Computed values

Task: estimate the DFT (r2SCAN) result for trigonal Sr₂CaAg₃ [P3̄m1].
Answer: ρλ product along the least favorable axis 13.2 ×10⁻¹⁶ Ω m²

Task: estimate the DFT (r2SCAN) result for tetragonal WNi₉Zn₂ [P4/mmm].
Answer: ρλ product along the least favorable axis 140 ×10⁻¹⁶ Ω m²

Q: What does DFT (r2SCAN) give for monoclinic RhSnSb [P2₁/c]?
A: The ρλ product along the least favorable axis is 27.4 ×10⁻¹⁶ Ω m².

Q: What does DFT (r2SCAN) give for tetragonal Ta₂B [I4/mcm]?
A: The ρλ product along the least favorable axis is 18.3 ×10⁻¹⁶ Ω m².

Task: estimate the DFT (r2SCAN) result for hexagonal YAg₆Al₄ [P6̄m2].
Answer: ρλ product along the least favorable axis 16.8 ×10⁻¹⁶ Ω m²

Task: estimate the DFT (r2SCAN) result for orthorhombic YFe₄B₂ [Cmmm].
Answer: ρλ product along the least favorable axis 22.3 ×10⁻¹⁶ Ω m² and spin polarization P of the electric current 15 %

Q: What does DFT (r2SCAN) give for orthorhombic Pd₈Cu₂Se [Immm]?
A: The ρλ product along the least favorable axis is 15.6 ×10⁻¹⁶ Ω m².